Computed values

At the r2SCAN meta-GGA level, zircon thorium germanate shows a net moment of 0.00 μB/atom.
According to mBEEF, Bi₂InTlZn₂ (space group Cm) (remark: doubtful: it includes the strain energy of another functional's geometry) has an energy of formation of 0.12 eV/atom.